First-principles data

Task: estimate the r²SCAN+U result for Fe12O13 (P1, triclinic) (at 600 K).
Answer: lattice heat conductivity 2.5 W/mK, isotopically pure κph 2.5 W/mK, κ_lat (grain size 100 nm) 2.3 W/mK, thermal diffusivity of the lattice 0.67 mm²/s, isochoric heat capacity per unit volume 3.78 MJ/(m³ K) and Cv-weighted anharmonic phonon linewidth as % of frequency 8.0

Q: What does DFT-LDA give for a Ba2AuP(110) slab (Fm-3m, cubic) (11.0 Å film) (remark: doubtful: it includes the strain energy of another functional's geometry)?
A: The E_surf is 0.6 J/m^2.